ScAg4Al in F-43m, cubic / OFR2 (remark: doubtful) / DOS within ~0.2 eV of EF 0.237 states/eV per atom